DFT results

Task: estimate the DFT-r2SCAN result for Cu2Al2Te3S (C2).
Answer: G-modulus 29 GPa and elastic modulus 76 GPa